DFT results

compound & symmetry & theory & remark & formation enthalpy [eV atom⁻¹] & experiment \\
\hline
monoclinic C₈H₆O₂ & P2₁/c, No. 14 & SOGGA11 & doubtful: it includes the strain energy of another functional's geometry & -0.12 & - \\
orthorhombic Ni₂CuGa & Pmmn, No. 59 & r²SCAN & - & -0.25 & - \\
Nb2W3MoC6 & Pmm2 & HSE & - & -0.19 & - \\
orthorhombic Ca₂NiRh₄B₄ & Fmmm, No. 69 & r²SCAN & - & -0.64 & - \\
tetragonal Y₄ZnAl₃ & P4/mmm, No. 123 & HSE & doubtful: it includes the strain energy of another functional's geometry & -0.49 & - \\
monoclinic V₃(PO₄)₄ & C2/c, No. 15 & r2SCAN+U+rVV10 & - & -2.33 & - \\
TiCo2PtSi5 & P3m1 & MS-PBEl & doubtful: it includes the strain energy of another functional's geometry & -0.49 & - \\
zircon LuVO₄ & - & HSE & doubtful: it includes the strain energy of another functional's geometry & -3.11 & - \\
epsilon-CoSi & - & MACE-MPA-0 (a learned potential that was trained on PBE), at its own relaxed structure and not DFT's & - & -0.61 & formation enthalpy = -24 kcal/mol (FeSi type) \\
orthorhombic Sc₁₁Mg₉Ag₄ & Cmmm, No. 65 & r²SCAN & - & -0.12 & - \\
Cs2PmTbO4 & P2/m & r²SCAN & - & -2.83 & - \\
Sr2IrPt & R3m & optB86b-vdW & doubtful: it includes the strain energy of another functional's geometry & -0.43 & - \\